Calculated properties

formula & space group & method & result \\
\hline
Ni1 Rh1 & I4$_{1}$/amd & optPBE-vdW & volume of the conventional unit cell (8 atoms) 101.1 Å³ \\
ordered Hf$_{0.5}$Ti$_{2.5}$Sb & P$\bar{4}$m2 & r2SCAN meta-GGA & volume of the conventional unit cell (8 atoms) 148.2 Å³; volume per atom 18.52 Å³ \\
Ga1 La2 Si5 & Amm2 & GGA-PBEsol & unit cell volume (Z = 2) 311.3 Å³ \\
fcc calcium & - & r2SCAN+D4 & unit-cell volume 171.2 Å³; number of atoms in the cell 4 \\
B1 Re3 & Pnma & GGA-PBE & cell volume V (16 atoms) 201.6 Å³; volume per atom 12.60 Å³ \\
demicheleite-(Br) (BiSBr) & Pnma & DFT-LDA & volume of the unit cell (12 atoms) 306.4 Å³ \\
Ni1 P4 Pd3 Ru4 & P$\bar{4}$3m & SevenNet-0 (machine-learned potential) & volume of the unit cell 173.4 Å³; number of formula units Z 1; volume per atom 14.45 Å³ \\
Mn3Pd2Pt & P4/mmm & GGA-PBE & conventional cell volume (6 atoms) 87.72 Å³ \\
Ti2ZnN & R-3m & r2SCAN meta-GGA & conventional cell volume (hexagonal axes, Z = 3) 155.0 Å³ \\
Cd5 Cu4 Mn1 & P4/mmm & GGA-PBEsol & cell volume 157.1 Å³; number of atoms in the cell 10; volume per atom 15.71 Å³ \\
Cd4MgSTe4 & R3m & GGA-PBEsol & conventional cell volume (hexagonal axes) 959.7 Å³; number of formula units Z 3; volume per atom 31.99 Å³ \\
F9 Fr1 Ra2 Zn2 & R3m & r2SCAN meta-GGA & cell volume V (hexagonal axes, Z = 3) 675.4 Å³ \\
Ni1 Pd5 Te1 & P4/mmm & r2SCAN meta-GGA & cell volume V (7 atoms) 115.3 Å³; volume per atom 16.47 Å³ \\
rock-salt CaSe & Fm-3m & SevenNet-0 (machine-learned potential) & conventional cell volume 212.1 Å³; number of atoms in the cell 8; volume per atom 26.52 Å³ \\
Ge4 Mg1 Sn3 Te8 & R3m & r2SCAN+rVV10 & unit cell volume (hexagonal axes) 1368 Å³; number of formula units Z 3 \\
S3 Se1 Te1 Zn5 & Imm2 & PET-OMAD-S (machine-learned potential) & unit-cell volume (20 atoms) 428.8 Å³ \\
K1 Na1 O4 Rb1 Re1 & I$\bar{4}$ & MACE-MPA-0 (machine-learned potential) & cell volume V (Z = 2) 299.9 Å³ \\
NaLiTeO4 & I-4 & HSE06 hybrid DFT & unit cell volume 231.7 Å³; number of atoms in the cell 14 \\
Bi6 Cu3 I1 S10 & Pnma & r2SCAN-L & conventional cell volume (Z = 4) 1946 Å³; volume per atom 24.33 Å³ \\
β-potassium bismuth sulfide & - & PBE+D4 & unit cell volume (hexagonal axes) 322.8 Å³; number of formula units Z 3 \\
As3 Mn2 P5 & P1 & HSE06 hybrid DFT & conventional cell volume 155.0 Å³; number of formula units Z 1; volume per atom 15.50 Å³ \\
Ag5 Sr1 & P6/mmm & MACE-MPA-0 (machine-learned potential) & unit cell volume (Z = 1) 135.8 Å³ \\
ruthenium aluminide (RuAl) & R$\bar{3}$m & r2SCAN meta-GGA & conventional cell volume (hexagonal axes, 6 atoms) 83.68 Å³ \\
Cr2S2BrCl & P3m1 & r2SCAN+rVV10 & volume of the conventional unit cell 122.3 Å³; number of atoms in the cell 6; volume per atom 20.39 Å³ \\